DFT results

BaYBS4 in P21/m, No. 11 by HSE06 → electronic permittivity 5.20, refractive index 2.28, birefringence 0.092, reflectance below the gap 0.152, electronic polarisability 21.6 Å³ per formula unit
Sm2Bi2Ti3O12 in I4/mmm by HSE06 → electronic permittivity 5.38, refractive index 2.32, birefringence 0.059, reflectance below the gap 0.158, electronic polarisability 33.3 Å³ per formula unit
mercury cadmium selenide (HgCd4Se5) in R3m, No. 160 by r2SCAN and r2SCAN+rVV10 → electronic permittivity 7.75, ionic permittivity 4.63, refractive index 2.78, birefringence 0.087, reflectance below the gap 0.222, electronic polarisability 47.1 Å³ per formula unit
yttrium iridium oxide (Y6IrO12) in R-3, No. 148 by PBEsol+U → electronic permittivity 6.20, ionic permittivity 13.9, refractive index 2.49, birefringence 0.019, reflectance below the gap 0.182, electronic polarisability 38.1 Å³ per formula unit
AgMn2InTe4 in I-42m by r2SCAN+rVV10 and PBEsol+U → electronic permittivity 8.63, ionic permittivity 2.26, refractive index 2.94, birefringence 0.018, reflectance below the gap 0.242, electronic polarisability 43.9 Å³ per formula unit
zinc indium titanium oxide (ZnIn2TiO6) in R3, No. 146 by HSE06 → electronic permittivity 4.45, refractive index 2.11, birefringence 0.106, reflectance below the gap 0.127, electronic polarisability 14.8 Å³ per formula unit
MgHgZn2S4 in I-42m by HSE06 → electronic permittivity 5.21, refractive index 2.28, birefringence 0.019, reflectance below the gap 0.153, electronic polarisability 24.3 Å³ per formula unit
Ba4YSbO8 in Cmmm, No. 65 by r2SCAN (remark: has imaginary modes) → electronic permittivity 3.86, refractive index 1.97, birefringence 0.040, reflectance below the gap 0.106, electronic polarisability 27.9 Å³ per formula unit, highest polar longitudinal frequency 695 cm-1
yttrium zirconium oxide (Y2ZrO5) in Pnma, No. 62 by HSE06 → electronic permittivity 4.38, refractive index 2.09, birefringence 0.056, reflectance below the gap 0.125, electronic polarisability 11.9 Å³ per formula unit
Sr(OH)Br in C2/m by HSE06 → electronic permittivity 2.75, refractive index 1.66, birefringence 0.017, reflectance below the gap 0.061, electronic polarisability 7.31 Å³ per formula unit
zinc vanadium nitride (Zn2VN3) in Cmc21, No. 36 by r2SCAN → electronic permittivity 8.07, lowest optical vibration at Γ 113 cm⁻¹, highest vibration at Γ, with the longitudinal shift 872 cm⁻¹, mean frequency of the polar vibrations 344 cm⁻¹, ions' part of the static permittivity 8.16
Y2MnCrO6 in P21/c by HSE06 → electronic permittivity 4.76, refractive index 2.18, birefringence 0.066, reflectance below the gap 0.138, electronic polarisability 14.7 Å³ per formula unit
AlTe in P63/mmc by HSE06 → electronic permittivity 6.99, refractive index 2.64, birefringence 0.364, reflectance below the gap 0.203, electronic polarisability 9.97 Å³ per formula unit
SrAg2SiSeS3 in P1, No. 1 by HSE06 → electronic permittivity 5.63, refractive index 2.37, birefringence 0.202, reflectance below the gap 0.166, electronic polarisability 26.4 Å³ per formula unit
Sr6Te5Se in C2/m, No. 12 by HSE06 → electronic permittivity 5.24, refractive index 2.29, birefringence 0.001, reflectance below the gap 0.153, electronic polarisability 60.2 Å³ per formula unit
rhombohedral europium oxyfluoride by HSE06 → electronic permittivity 3.32, refractive index 1.82, birefringence 0.062, reflectance below the gap 0.085, electronic polarisability 4.39 Å³ per formula unit
scandium chromium vanadium oxide (Sc2CrVO6) in R3, No. 146 by HSE06 → electronic permittivity 4.67, refractive index 2.16, birefringence 0.047, reflectance below the gap 0.135, electronic polarisability 14.1 Å³ per formula unit
hafnium tungsten oxide (HfWO4) in Cmmm, No. 65 by r2SCAN+U and HSE06 → electronic permittivity 5.17, ionic permittivity 16.6, refractive index 2.27, reflectance below the gap 0.151, electronic polarisability 10.2 Å³ per formula unit
La2Hf2O7 (lanthanum hafnium oxide) in Cmc21, No. 36 by HSE06 → electronic permittivity 4.02, refractive index 2.01, birefringence 0.045, reflectance below the gap 0.112, electronic polarisability 19.2 Å³ per formula unit
Lu(SeO3)Cl in Pnma by HSE06 → electronic permittivity 3.13, refractive index 1.77, birefringence 0.090, reflectance below the gap 0.077, electronic polarisability 10.6 Å³ per formula unit
CuMg(SO4)2 in P21/c, No. 14 by HSE06 → electronic permittivity 2.68, refractive index 1.64, birefringence 0.079, reflectance below the gap 0.058, electronic polarisability 11.9 Å³ per formula unit
KClO3 in Pnma by r2SCAN → electronic permittivity 2.24, ionic permittivity 2.32, refractive index 1.50, birefringence 0.077, reflectance below the gap 0.039, electronic polarisability 5.93 Å³ per formula unit [experiment: KClO3 (P21/m): size of the birefringence 0.115 (at 589 nm); KClO3 (monoclinic, P21/m): refractive index 1.409 (at 589 nm, lower of two listed indices)]
BaCaFe4O7 in Cc by HSE06 → electronic permittivity 4.16, refractive index 2.04, birefringence 0.033, reflectance below the gap 0.117, electronic polarisability 22.3 Å³ per formula unit
AgInW2O8 (silver indium tungstate) in P2/c, No. 13 by HSE06 → electronic permittivity 4.48, refractive index 2.12, birefringence 0.108, reflectance below the gap 0.128, electronic polarisability 19.4 Å³ per formula unit